r2SCAN+U predicts that VGaMgO₄ [#74] has an energy above hull of 0.0 meV/atom and a density of 4.82 g/cm³.